compound, space group, theory, remark, total spin moment per formula unit [μB]
Gd₄B₂C₃, No. 55, PBE+U, another spin order may be lower, 29.5